Calculated properties

At the hybrid DFT (HSE06) level, orthorhombic ZrHfP<sub>2</sub>S<sub>2</sub> (Imm2) shows a theoretical band gap with spin-orbit coupling of 0.00 eV. According to r2SCAN+rVV10 with HSE06 band edges, the tetragonal AgAuF<sub>4</sub>(112)/tetragonal BaCu<sub>2</sub>O<sub>2</sub>(112) heterointerface has a valence offset (film less substrate) of -1.03 eV and a conduction offset (film less substrate) of -1.31 eV. According to DFT (r2SCAN), trigonal SnTiGeO<sub>6</sub> (P-31c) (at 300 K) has a cubic forces at classical thermal displacements percent of harmonic of 13, a four phonon percent of heat carrying phonons scattering of 3 and a tunnelling percent of conductivity of 4. According to r2SCAN+rVV10 shifted to the HSE06 gap, rhombohedral SnCrSe<sub>3</sub> (R-3) has a refractive index at 589 nm (across c) of 3.98 and a refractive index at 589 nm (along c) of 3.86. At the r2SCAN+rVV10 level, hexagonal CrMgCuTe<sub>3</sub> (P6<sub>3</sub>mc) shows an energy of formation of -0.48 eV per atom. At the r2SCAN+DMFT at 600 K with a fixed double counting, paramagnetic level, HfTiMn3SiH3 (P63mc, no. 186) (double counting: fixed, bands: r2scan, kelvin: 600) shows a paramagnet's gap by DMFT of 0.0 eV, a paramagnet's largest lasting local moment along one axis by DMFT of 0.91 μB and a largest instantaneous local moment along one axis by DMFT of 2.09 μB. At the DFT (r2SCAN) level, SiO<sub>2</sub>(amorphous)/HfO<sub>2</sub>(largely crystalline) with a layer of BO_x containing 10.9×10¹⁴ cations/cm² (remark: a learned potential made the glass; this method failed its lab check) shows a threshold shift of -0.184 V, an added thickness of 3.281 Å and an energy per cation from its crystalline oxide of 0.142 eV. According to r2SCAN+rVV10 with HSE06 band edges, the lanthanum vacancy in monoclinic AgLaCaTe<sub>3</sub> (P2<sub>1</sub>/m) (remark: further charges may be stable) has a transition level above valence band (+1/-3) of 0.33 eV and a transition level below conduction band (+1/-3) of 0.92 eV.